{"formula": "C12H13ClN2O4", "sg": "P-1", "xc": "r²SCAN+rVV10", "average Bader volume per C atom [Å³]": 9.3, "average Bader volume per H atom [Å³]": 3.9, "average Bader volume per O atom [Å³]": 17.3, "average Bader volume per N atom [Å³]": 14.5, "average Bader volume per Cl atom [Å³]": 32.9}
{"formula": "Zn₂Au₄MgLa", "sg": "R3̄m", "xc": "r²SCAN", "average Bader volume per La atom [Å³]": 21.8, "average Bader volume per Mg atom [Å³]": 5.4, "average Bader volume per Au atom [Å³]": 25.3, "average Bader volume per Zn atom [Å³]": 13.9}
{"formula": "Zr5Sn3Si", "sg": "P63/mcm", "xc": "r²SCAN", "average Bader volume per Zr atom [Å³]": 16.6, "average Bader volume per Sn atom [Å³]": 29.1, "average Bader volume per Si atom [Å³]": 21.4}
{"formula": "Al₂GaPd₆", "sg": "P4₂/mnm", "xc": "r²SCAN", "average Bader volume per Pd atom [Å³]": 17.7, "average Bader volume per Ga atom [Å³]": 10.7, "average Bader volume per Al atom [Å³]": 6.6}
{"formula": "AlP", "sg": "P4₂/mnm", "xc": "r²SCAN", "average Bader volume per Al atom [Å³]": 6.4, "average Bader volume per P atom [Å³]": 36.6}
{"formula": "Pd₂Sc₆Si", "sg": "P6̄2m", "xc": "r²SCAN", "average Bader volume per Sc atom [Å³]": 13.6, "average Bader volume per Pd atom [Å³]": 34.4, "average Bader volume per Si atom [Å³]": 34.6}
{"formula": "Rb3Ba2NpSe6", "sg": "C2/m", "xc": "r²SCAN+rVV10", "average Bader volume per Rb atom [Å³]": 30.2, "average Bader volume per Ba atom [Å³]": 28.5, "average Bader volume per Np atom [Å³]": 20.0, "average Bader volume per Se atom [Å³]": 42.3}
{"formula": "Sr2YCu2GaO7", "sg": "Ima2", "xc": "r²SCAN", "average Bader volume per Sr atom [Å³]": 16.4, "average Bader volume per Y atom [Å³]": 11.8, "average Bader volume per Cu atom [Å³]": 9.7, "average Bader volume per Ga atom [Å³]": 9.7, "average Bader volume per O atom [Å³]": 13.5}
{"formula": "Pt₅Mg₂B", "sg": "I4mm", "xc": "r²SCAN", "average Bader volume per Mg atom [Å³]": 5.6, "average Bader volume per Pt atom [Å³]": 21.7, "average Bader volume per B atom [Å³]": 6.4}
{"formula": "Al₅Pd₄Ru", "sg": "P4/mmm", "xc": "r²SCAN", "average Bader volume per Ru atom [Å³]": 22.9, "average Bader volume per Pd atom [Å³]": 21.5, "average Bader volume per Al atom [Å³]": 6.2}
{"formula": "SnHfF₆", "sg": "P2/c", "xc": "r²SCAN+rVV10", "average Bader volume per Hf atom [Å³]": 9.3, "average Bader volume per Sn atom [Å³]": 19.2, "average Bader volume per F atom [Å³]": 13.0}
{"formula": "Fe₄B₆O₁₂S", "sg": "Cm", "xc": "r²SCAN+U", "average Bader volume per Fe atom [Å³]": 11.2, "average Bader volume per B atom [Å³]": 1.2, "average Bader volume per O atom [Å³]": 12.4, "average Bader volume per S atom [Å³]": 28.1}
{"formula": "AlPd₂Y", "sg": "P6₃/mmc", "xc": "r²SCAN", "average Bader volume per Y atom [Å³]": 15.1, "average Bader volume per Pd atom [Å³]": 24.8, "average Bader volume per Al atom [Å³]": 10.3}
{"formula": "Ir₉RuMn₂", "sg": "P4/mmm", "xc": "r²SCAN", "average Bader volume per Mn atom [Å³]": 9.0, "average Bader volume per Ru atom [Å³]": 12.3, "average Bader volume per Ir atom [Å³]": 15.3}
{"formula": "Fe₃OF₅", "sg": "Pm", "xc": "r²SCAN+U", "average Bader volume per Fe atom [Å³]": 9.0, "average Bader volume per O atom [Å³]": 14.1, "average Bader volume per F atom [Å³]": 13.0}
{"formula": "InCuCoHf", "sg": "F4̄3m", "xc": "r²SCAN", "average Bader volume per Hf atom [Å³]": 14.2, "average Bader volume per Co atom [Å³]": 15.8, "average Bader volume per Cu atom [Å³]": 15.1, "average Bader volume per In atom [Å³]": 17.9}